Calculated properties

orthorhombic Hf$_{2}$ZrFe (Cmcm) by r2SCAN → mean Bader effective charge Q$_{B}$ of Hf 0.60 e, mean Bader effective charge Q$_{B}$ of Zr 0.81 e, mean Bader effective charge Q$_{B}$ of Fe -2.00 e